First-principles data

Formula	Space group	Functional	Highest phonon frequency [cm-1]	Highest longitudinal phonon frequency at gamma [cm-1]	Mean phonon frequency [cm-1]	Debye temperature of the mean phonon frequency [K]	Widest phonon gap [cm-1]	Zero point energy [meV/atom]
monoclinic SrPb2O2Se	No. 11	r2SCAN	546	546	186	357	50	34.6